Formula  Symmetry  Method  DOS at EF [per eV per atom]
U4As3N4  Amm2, no. 38  DFT-r2SCAN  0.51
FeNiPtCu  I-4m2  DFT-r2SCAN  0.43
VLaAs3  Pbcm, no. 57  DFT-r2SCAN  0.36
InHf2B2  Cmmm, no. 65  DFT-r2SCAN  0.29
CoMnCrGe  F-43m, no. 216  DFT-r2SCAN  0.26
AlCo6La12  Im-3, no. 204  DFT-r2SCAN  0.82
FeMn2C  P2_1/c, no. 14  DFT-r2SCAN  0.49
CuMnTi2  P4/mmm, no. 123  DFT-r2SCAN  1.16
Ga4NiSr  Cmcm, no. 63  DFT-r2SCAN  0.32
Ni7V3  C2/m, no. 12  DFT-r2SCAN  0.64
FeV12Si3  Pmmm, no. 47  DFT-r2SCAN  0.91
NiSc2P2  P6_3/mmc, no. 194  DFT-r2SCAN  0.35